First-principles data

PBE+U gives the rubidium manganese nickel fluoride Rb4MnNi3F12 [R-3m] (remark: another spin order may be lower) a magnetic moment per formula unit of 1.0 μB. r2SCAN gives intermetallic Li7BaZn4 [P-3m1] a magnetic moment per formula unit of 0.42 μB. PBEsol gives the tantalum titanium oxide TaTiO4 [Cmmm] a magnetic moment per formula unit of 0.60 μB. PBEsol gives ScHf3Be4Ge4 [P-3m1] a magnetic moment per formula unit of 0.00 μB. r²SCAN+rVV10 gives the strontium magnesium antimonide SrMg5Sb4 [P-3m1] a magnetic moment per formula unit of 0.00 μB. r²SCAN+rVV10 gives Fe2HfSe4 [P-3m1] a magnetic moment per formula unit of 0.00 μB. r²SCAN+U gives BiMn2O2(PO4) [Cmc21] a magnetic moment per formula unit of 0.00 μB. r2SCAN gives Hf2Zr3In3 [Immm] a magnetic moment per formula unit of 0.00 μB. r2SCAN predicts that the lanthanum europium nitride LaEuN3 [Cmcm] has a magnetic moment per formula unit of 5.68 μB. r2SCAN gives the beryllium gallium telluride Be5Ga2Te8 [I-4m2] a magnetic moment per formula unit of 0.00 μB. r²SCAN+rVV10 predicts that CN2S2Cl2 [P21/m] has a magnetic moment per formula unit of 0.00 μB. r2SCAN predicts that the lanthanum gold zinc phosphide LaAuZnP2 [Cm] has a magnetic moment per formula unit of 0.00 μB.